Computed values

When Pa1 Pd1 Si1 (P3m1) is calculated with r2SCAN meta-GGA, the DOS at the Fermi level is 0.94 per eV per atom.
We ran HSE06 hybrid DFT on Mg1 Ru1 Si1 (Fmmm) and found that its theoretical band gap E_g is 0.00 eV.
We ran r2SCAN+rVV10 on Cr1 P1 S3 Se1 (C2/m) and found that its c_v at 298 K is 0.498 kJ/(kg K).
We ran r2SCAN with spin–orbit coupling on Bi1 N1 Pr2 (P4/nmm) (remark: The undoped crystal's own electrons and holes change the coefficient by 10 μV/K or more up to 10²⁰ per cm³ at 300 K, up to 10²¹ at 600 K and up to 10²¹ at 900 K, and the second set's often at heavier doping and lower temperature too. Those values, of which some even have their sign reversed, hang on the overlap, and on giving electrons and holes the same relaxation time. r2SCAN can close a real gap. In the DFT code and without spin-orbit coupling, HSE06 gives these bands no gap) and found that its intrinsic carrier density at 300 K is 1.8e+20 cm⁻³, its intrinsic carrier density at 600 K is 2.3e+20 cm⁻³ and its intrinsic carrier density at 900 K is 2.9e+20 cm⁻³.
When cubic Cu (111)/trigonal CaSb2O6 (11-20) is calculated with r2SCAN+rVV10 (remark: this method failed a lab check: work of separation), the work of separation W_sep is 1.91 J m-2.
When GaSb (gallium antimonide) (P4_2/mnm) is calculated with HSE06 hybrid DFT, the theoretical min. direct gap is 0.89 eV, the theoretical band gap with SOC is 0.47 eV and the theoretical SOC-corrected minimum direct gap is 0.65 eV. Measurements on GaSb (ZnS type, F-43m) find a band gap of 0.7 eV (298 K). Measurements on GaSb (sphalerite, F-43m) find a band gap of 0.72 eV.
When Si vacancy in RuSi4P4 (P1) (site 1a at 0.84 0.97 0.69) is calculated with HSE06 hybrid DFT (remark: further charges may be stable), the (+1/0) CTL above the VBM is 0.50 eV, the (+1/0) CTL below the CBM is 1.73 eV, the (0/-1) CTL above the VBM is 1.08 eV, the (0/-1) CTL below the CBM is 1.16 eV, the (-1/-2) CTL above the VBM is 1.52 eV and the (-1/-2) CTL below the CBM is 0.72 eV.
We ran r2SCAN+U shifted to the HSE06 gap on LiBaCoF6 (P21/c) and found that its long-wavelength index of refraction is 1.55, its optical dielectric constant is 2.41, its refractive index at a wavelength of 589 nm is 1.57, its Δn(λ → ∞) is 0.075, its birefringence (λ = 589 nm) is 0.085 and its Abbe number (ν_d) is 41.
When amorphous Si50Ge22Ti22Ba6 oxide is calculated with r2SCAN+rVV10 (remark: a learned potential made the glass; this method failed its lab check; its conductivities tend to be low), the Allen-Feldman thermal conductivity at 600 K is 0.823 W/(m K).
We ran r2SCAN meta-GGA on Al1 Ir5 Mg2 P2 (P4/mbm) and found that its ΔE_f is -0.60 eV atom⁻¹.
We ran DFT (PBEsol) on TaV2Rh3Ni6 (C2/m) (+1.5% biaxial strain in the (100) plane) and found that its D(E) averaged from about 0.4 eV below to about 0.4 eV above E_F is 0.964 states/eV per atom, its elastic strain energy is 8.157 meV/atom and its half-trace of the in-plane stress tensor (compression negative) is 6.922 GPa.
We ran r2SCAN shifted to the HSE06 gap on Li6UO6 (hexalithium uranate) (R-3m) and found that its refractive index perpendicular to the c axis at 589 nm is 1.82 and its index of refraction for c-polarized light (589 nm) is 1.75.
We ran r2SCAN meta-GGA on Rh4 Sc1 Ti3 (P4/mmm) and found that its scandium 3d density of states at the Fermi energy per eV per scandium atom is 0.59, its titanium 3d density of states at the Fermi energy per eV per titanium atom is 1.42 and its rhodium 4d density of states at the Fermi energy per eV per rhodium atom is 0.58.
When Ba1 Hg1 O6 Os1 (C2) is calculated with r2SCAN meta-GGA, the ΔE_f is -1.38 eV atom⁻¹.
When AuAlS2 (C2/c) (-1.5% biaxial strain in the (001) plane) is calculated with r2SCAN meta-GGA, the elastic strain energy is 3.469 meV/atom and the half-trace of the in-plane stress tensor (compression negative) is -1.934 GPa.
We ran DFT (PBEsol) on Ag1 Pt5 Si1 (P4/mmm) and found that its average volume per atom is 15.4 Å3/atom.
When CoIr (P-6m2) is calculated with r2SCAN meta-GGA, the elastic stiffness constant C11 is 519 GPa, the elastic stiffness constant C12 is 192 GPa, the elastic stiffness constant C13 is 160 GPa, the elastic stiffness constant C33 is 519 GPa and the elastic stiffness constant C44 is 117 GPa.
When ordered In0.25Ga0.75 (P6_3/mmc) is calculated with r2SCAN meta-GGA, the average volume per atom is 20.3 Å3/atom.
When Ba3 Ge4 O14 Sc2 (C2) is calculated with r2SCAN meta-GGA, the elastic stiffness constant C44 is 44.8 GPa, the elastic stiffness constant C55 is 50.7 GPa, the elastic stiffness constant C66 is 44.3 GPa, the elastic stiffness constant C15 is -1.4 GPa, the elastic stiffness constant C25 is -14.3 GPa and the elastic stiffness constant C35 is -3.4 GPa.
When Pd2 Si2 Zn1 (C2/m) is calculated with r2SCAN meta-GGA, the smallest silicon–silicon separation d_min is 2.43 angstrom, the closest Pd–Si contact distance is 2.45 angstrom and the closest Pd–Zn contact distance is 2.60 angstrom.
When SnGeSi (Cm) is calculated with DFT (PBEsol) (remark: doubtful: it relaxed to a cell whose proportions differ from the given one's by over 8%), the Γ-point frequency of the computational cell's topmost phonon branch is 423.5 cm⁻¹ and the alloy formation enthalpy from the Imma parent compounds Ge2Si and Sn2Si is 9.131 meV/atom.
We ran r2SCAN+rVV10 on Ge2 Mn1 Se4 (C2/m) and found that its shear modulus is 18 GPa and its tensile modulus is 45 GPa.
We ran r2SCAN meta-GGA on CaLa2Pt (Cmcm) and found that its EFG tensor eigenvalue V_zz for Ca is 3.01 ×10²¹ V/m², its EFG asymmetry parameter η at the Ca site is 0.09, its unsigned quadrupole coupling constant (QCC) of Ca is 2.97 MHz, its position of the highest-frequency peak in the calcium NQR spectrum is 0.636 MHz, its EFG tensor eigenvalue V_zz for La is -6.18 ×10²¹ V/m² and its EFG asymmetry parameter η at the La site is 0.86.
When alpha-pentatantalum trisilicide (I4/mcm) is calculated with r2SCAN meta-GGA, the critical temperature T_c (Coulomb pseudopotential μ* = 0.10) is 0.21 K and the critical temperature T_c (Coulomb pseudopotential μ* = 0.16) is 0.00 K.
When Al1 B1 Cu2 Se4 (I-4) is calculated with r2SCAN with spin–orbit coupling, the thermopower S (undoped, T = 900 K) is -616 μV/K.
When the (1 0 0) surface plane of B20 rhenium monosilicide is calculated with r2SCAN meta-GGA, the work function is 4.63 eV.
We ran r2SCAN meta-GGA on FePt (Pmma) and found that its free-carrier plasma energy without interband screening is 6.24 eV, its smallest eigenvalue of the unscreened plasma frequency tensor is 6.00 eV, its solar absorptance α_s (opaque) is 38 %, its luminous transmittance T_lum for a 10 nm thin film is 16 %, its bandwidth of hyperbolic dispersion is 0.00 eV and its mean imaginary part of the interband dielectric function from 800 to 2500 nm is 22.
When NaNbO3 (sodium niobium oxide) (Pna2_1) (300 K) is calculated with r2SCAN meta-GGA, the lattice thermal conductivity κ_L in the a direction is 3.1 W/(m K), the κ_lat (b axis) is 3.2 W/(m K) and the κ_L along c is 1.9 W/(m K).
We ran HSE06 hybrid DFT on Mg14 Ni1 O16 Zn1 (P4/mmm) and found that its theoretical band gap E_g is 5.65 eV.
We ran HSE06 hybrid DFT on GeO (germanium(II) oxide) (P2_12_12_1) and found that its optical dielectric constant is 6.00, its n is 2.45, its refractive index anisotropy (Δn) is 0.304, its sub-gap reflectivity R is 0.176 and its optical polarizability is 4.60 Å³ per formula unit. When GeO (amorphous) is measured, the refractive index is 1.78.
We ran rVV10 on CCl3F3Ge (C2/m) and found that its hole eff. mass (directional harmonic avg.) is 2.676 m0.
When Al2 N1 O1 Sc4 Zr2 (I4/mmm) is calculated with DFT (PBEsol), the elastic constant C33 is 229.3 GPa, the elastic constant C44 is 65.56 GPa, the Poisson's ratio (Hill) is 0.258, the speed of sound (longitudinal, polycrystalline) is 7.066 km/s, the polycrystalline transverse sound velocity is 4.035 km/s and the elastic Debye temperature θ_D is 523.0 K.